Computed values

Calculations on MgCdTe₂ [Amm2] (at 300 K) with r2SCAN+rVV10 yield a frequency ω at which the normalized cumulative κ_L reaches 50% of 23 cm^-1 and a frequency ω at which the normalized cumulative κ_L reaches 90% of 55 cm^-1.

With r²SCAN, we obtain for Ho2O2(SO4) [C2/c] (at 300 K) a frequency ω at which the normalized cumulative κ_L reaches 50% of 76 cm^-1 and a frequency ω at which the normalized cumulative κ_L reaches 90% of 377 cm^-1.

With r²SCAN, we obtain for BaMg2Al2N4 [Cm] (at 600 K) a frequency ω at which the normalized cumulative κ_L reaches 50% of 76 cm^-1 and a frequency ω at which the normalized cumulative κ_L reaches 90% of 363 cm^-1.

With r²SCAN, we obtain for Rb₄CuSi₂O₇ [P-1] (at 300 K) a frequency ω at which the normalized cumulative κ_L reaches 50% of 47 cm^-1 and a frequency ω at which the normalized cumulative κ_L reaches 90% of 454 cm^-1.

Calculations on Sr₄Mn₃O₈Cl₂ [I4/mmm] (at 600 K) with r2SCAN+U+rVV10 yield a frequency ω at which the normalized cumulative κ_L reaches 50% of 91 cm^-1 and a frequency ω at which the normalized cumulative κ_L reaches 90% of 334 cm^-1.

With r2SCAN+U, we obtain for MgMnInO4 [P4122] (at 600 K) a frequency ω at which the normalized cumulative κ_L reaches 50% of 55 cm^-1 and a frequency ω at which the normalized cumulative κ_L reaches 90% of 121 cm^-1.

With r²SCAN, we obtain for Sr2Cu3O5 [Cmmm] (at 600 K) a frequency ω at which the normalized cumulative κ_L reaches 50% of 80 cm^-1 and a frequency ω at which the normalized cumulative κ_L reaches 90% of 251 cm^-1.

Calculations on BaSi₇P₁₀ [P1] (at 600 K) with r²SCAN yield a frequency ω at which the normalized cumulative κ_L reaches 50% of 45 cm^-1 and a frequency ω at which the normalized cumulative κ_L reaches 90% of 203 cm^-1.